Computed values

At the r2SCAN shifted to the HSE06 gap level, CaVAsO6 in P-31c shows an onset of direct absorption at 1 per μm of 3.40 eV, a calculated onset above band gap of 0.29 eV, an onset of direct absorption at 10 per μm of 3.62 eV, a direct absorption at 589 nm of 0.00 per μm and an efficiency of an ideal solar cell 0.5 μm thick by direct absorption of 1.8 %.

At the r²SCAN level, TiAuGa2 in P4/mmm shows a calculated band gap with spin-orbit coupling of 0.00 eV.

According to r²SCAN, Zn5Al3 in R-3m has an electrons per atom (filled shells, Zn 3d) of 10, a band centre from the Fermi level (filled shells, Zn 3d) of -7.95 eV, an electrons per atom (filled shells, Al 3p) of 2.8 and a band centre from the Fermi level (filled shells, Al 3p) of -4.52 eV.

At the r²SCAN level, Ni4SnAs3 in Imm2 shows a bulk modulus of 143 GPa.

At the r²SCAN level, melt-quenched amorphous ZrO2-TiO2 (molar ratio 89:11) (remark: a learned potential made the glass) shows a static dielectric constant of 25.5.

According to HSE, substitutional Al on the Be site in CdBeSe2 in Pna21 has a transition level above valence band (+1/0) of 2.78 eV and a transition level below conduction band (+1/0) of 0.03 eV.

According to r2SCAN+rVV10, BiCuP2Se6 in R-3 has an electrons per atom (filled shells, Bi 6s) of 2.0, a band centre from the valence band top (filled shells, Bi 6s) of -10.35 eV, an electrons per atom (filled shells, Bi 6p) of 2.3, an electrons per atom (filled shells, Cu 3d) of 9.8, a band centre from the valence band top (filled shells, Cu 3d) of -1.49 eV and an electrons per atom (filled shells, P 3p) of 3.0.

According to r2SCAN+U, the (01-1) FeNbF6 surface in P-1 (F termination above 2 F) has an outer atoms move out from slab middle (F) of -0.03 Å.